Calculations on Ir₂Sn₂Sr in P4/nmm with r²SCAN yield a CIELAB lightness of 79, an a* value of -1, a colour coordinate b* of 7 and a metric chroma C*ab of 7.